Calculated properties

- zircon-type TaBO₄, temperature: 600 K: r²SCAN cubic forces at classical thermal displacements percent of harmonic 14, four phonon percent of heat carrying phonons scattering 5, tunnelling percent of conductivity 4
- zinc blende ZnSe (F4̄3m, #216), substitutional chromium impurity at the zinc site: r2SCAN with HSE06 band edges emission width at 300 K (electron capture at charge +1) 0.30 eV